{"formula": "Sm3CuSnS7", "sg": "P63", "xc": "DFT (r2SCAN)", "remark": "signs depend on the cell's orientation", "linear electro-optic coefficient r33 [pm/V]": 1.81, "linear electro-optic coefficient r13 [pm/V]": -0.73, "linear electro-optic coefficient r51 [pm/V]": -0.65, "linear electro-optic coefficient r41 [pm/V]": -0.08}
{"formula": "Ga2Te2S", "sg": "Imm2", "xc": "r2SCAN and r2SCAN+rVV10", "remark": "signs depend on the cell's orientation", "linear electro-optic coefficient r51 [pm/V]": 5.44, "linear electro-optic coefficient r13 [pm/V]": 4.24, "linear electro-optic coefficient r23 [pm/V]": -3.65, "linear electro-optic coefficient r42 [pm/V]": -3.52, "linear electro-optic coefficient r33 [pm/V]": 1.87}
{"formula": "Ca3(BH4)3(BO3)", "sg": "Cmc21", "xc": "DFT (r2SCAN)", "remark": "signs depend on the cell's orientation", "linear electro-optic coefficient r13 [pm/V]": -0.67, "linear electro-optic coefficient r51 [pm/V]": -0.47, "linear electro-optic coefficient r33 [pm/V]": 0.35, "linear electro-optic coefficient r42 [pm/V]": 0.03, "linear electro-optic coefficient r23 [pm/V]": 0.00}
{"formula": "monoclinic TiSnO4", "sg": "No. 8", "xc": "DFT (r2SCAN)", "remark": "signs depend on the cell's orientation", "linear electro-optic coefficient r23 [pm/V]": 2.69, "linear electro-optic coefficient r31 [pm/V]": 0.73, "linear electro-optic coefficient r21 [pm/V]": -0.39, "linear electro-optic coefficient r53 [pm/V]": 0.12}
{"formula": "SnSiSe4", "sg": "P-42c", "xc": "r2SCAN and r2SCAN+rVV10", "remark": "signs depend on the cell's orientation", "linear electro-optic coefficient r41 [pm/V]": -3.58, "linear electro-optic coefficient r63 [pm/V]": -2.83}
{"formula": "ZnInGaSeS3", "sg": "P1", "xc": "DFT (r2SCAN)", "remark": "signs depend on the cell's orientation", "linear electro-optic coefficient r62 [pm/V]": 0.13, "linear electro-optic coefficient r33 [pm/V]": 0.10, "linear electro-optic coefficient r61 [pm/V]": -0.06, "linear electro-optic coefficient r53 [pm/V]": 0.04, "linear electro-optic coefficient r31 [pm/V]": -0.04, "linear electro-optic coefficient r21 [pm/V]": 0.02}
{"formula": "orthorhombic YSi3N5", "sg": "No. 19", "xc": "DFT (r2SCAN)", "remark": "signs depend on the cell's orientation", "linear electro-optic coefficient r63 [pm/V]": -0.31, "linear electro-optic coefficient r52 [pm/V]": 0.15, "linear electro-optic coefficient r41 [pm/V]": 0.08}
{"formula": "triclinic AsS5F", "sg": "No. 1", "xc": "r2SCAN and r2SCAN+rVV10", "remark": "signs depend on the cell's orientation", "linear electro-optic coefficient r11 [pm/V]": 0.28, "linear electro-optic coefficient r21 [pm/V]": 0.18, "linear electro-optic coefficient r61 [pm/V]": -0.15, "linear electro-optic coefficient r12 [pm/V]": -0.11, "linear electro-optic coefficient r52 [pm/V]": -0.11, "linear electro-optic coefficient r42 [pm/V]": 0.01}